According to HSE06, triclinic AmB<sub>2</sub>O<sub>4</sub>Cl [P-1] has a calculated minimum direct energy gap of 3.29 eV.
At the DSH level, MgZnS2 [R3m] (-1.5% biaxial strain in the (0001) plane) shows a calculated band gap of 4.45 eV.
According to r2SCAN with HSE06's shift, amorphous S<sub>0.37</sub>Sb<sub>0.29</sub>Ge<sub>0.28</sub>Si<sub>0.06</sub> (remark: a learned potential made the glass; this method failed a lab check: Tauc gap, between like materials) has a calculated Tauc gap of 0.653 eV.
At the HSE06 level, BaLaCuSe3 [Cmcm] shows an atomic volume of 28.2 Å3/atom.
At the r2SCAN+rVV10 level, monoclinic Cs<sub>2</sub>SiSe<sub>2</sub>S [C2/m] shows a bulk modulus B of 17 GPa.
At the LDA level, rhombohedral MgTe [R3m] shows an energy relative to zinc blende of -0.39 meV per atom.
According to r²SCAN, cubic Pt<sub>3</sub>In<sub>7</sub> [Im-3m] has a highest phonon energy ħω_max of 24 meV.
At the r²SCAN level, monoclinic LiSr<sub>2</sub>ReN<sub>4</sub> [P2<sub>1</sub>/m] shows an elastic constant C<sub>46</sub> of -6.3 GPa.
At the r²SCAN level, the (111) surface of HfRuSb [F-43m] (ending in Sb over Ru) shows a work function Φ of 4.97 eV.
At the r2SCAN with HSE06 band edges level, N on the Te site in tetragonal Y<sub>2</sub>O<sub>2</sub>Te [I4/mmm] (in the growth regime where the defect forms most readily) shows a formation energy (charge +1, Fermi level at VBM) of 1.32 eV, a formation energy (charge 0, Fermi level at VBM) of 2.66 eV and a formation energy (charge -1, Fermi level at VBM) of 4.25 eV.
According to r²SCAN, monoclinic ZnSnGe<sub>2</sub>O<sub>6</sub> [C2/c] has a d<sub>NN</sub>(Ge–O) of 1.73 Å, a d<sub>NN</sub>(Zn–O) of 1.94 Å and a d<sub>NN</sub>(Sn–O) of 2.13 Å.
At the r²SCAN level, V4Pt2CN [P-3m1] shows an elastic constant C<sub>11</sub> of 423 GPa, an elastic constant C<sub>12</sub> of 166 GPa, an elastic constant C<sub>13</sub> of 155 GPa, an elastic constant C<sub>33</sub> of 445 GPa and an elastic constant C<sub>44</sub> of 110 GPa.
At the r2SCAN+rVV10 level, CaS(100) [Fm-3m]/ZrOS(100) [P2<sub>1</sub>3] shows a work of separation (WoS) of 1.37 J m-2, a closest atomic contact across the interface of 2.41 Å and a potential step due to the interface dipole of -0.150 eV.
According to r²SCAN, Rh3SiB [P21/m] has a real part of the dielectric function at 633 nm of 1.7 and an ε″(633 nm) of 17.
At the r²SCAN level, Ti5B2As [I4/mcm] shows a (ρλ)_max (worst transport axis) of 20.4 ×10⁻¹⁶ Ω m² and a transport spin polarization P<sub>t</sub> of 30 %.
According to r²SCAN, wurtz-stannite AgCd<sub>2</sub>GaSe<sub>4</sub> has a harmonic average of the effective mass of holes over crystal directions of 0.290 m_e.
At the r²SCAN level, tetragonal Ta<sub>4</sub>ZnGe [P4/mcc] shows a bulk modulus B of 208 GPa.
According to r2SCAN+rVV10, ZrC(100) [Fm-3m]/Ba<sub>2</sub>PbO<sub>4</sub>(001) [I4/mmm] has a closest atomic contact across the interface of 1.96 Å and a potential step due to the interface dipole of 1.80 eV.
According to r2SCAN+rVV10 shifted to the HSE06 gap, C10H18N2O8Zn [P21/c] has a long-wavelength limit of the optical refractive index n<sub>∞</sub> of 1.64, a high-frequency dielectric constant of 2.70, a refractive index at 589 nm of 1.67, a long-wavelength birefringence of 0.176, a birefringence Δn at 589 nm of 0.198 and a V-number of 28.
At the PBEsol level, tetragonal LaPtIn<sub>3</sub> [I4mm] (+1% (001) biaxial strain) (remark: without LO-TO splitting) shows a maximum zone-center phonon frequency (no LO-TO splitting) of 194 cm-1.
At the r²SCAN level, orthorhombic Tb<sub>3</sub>FeB<sub>7</sub> [Cmcm] shows a V<sub>zz</sub>(Fe) of 2.37 ×10²¹ V/m² and a η<sub>Q</sub>(Fe) of 0.96.
According to PBEsol+DMFT, cubic NbFe<sub>4</sub>Pd [F-43m] has a calculated band gap of 0.00 eV.
According to r²SCAN, tetragonal Ti<sub>2</sub>TaGe [P4/mmm] has a Ti 3d contribution to N(E<sub>F</sub>) in states per eV per Ti atom of 0.96, a Ta 5d contribution to N(E<sub>F</sub>) in states per eV per Ta atom of 0.72, a Ge 4s contribution to N(E<sub>F</sub>) in states per eV per Ge atom of 0.012 and a Ge 4p contribution to N(E<sub>F</sub>) in states per eV per Ge atom of 0.23.
At the r2SCAN+rVV10 level, rhombohedral BaPbIn<sub>2</sub>I<sub>6</sub> [R3] shows an atomic volume of 47.3 Å3/atom.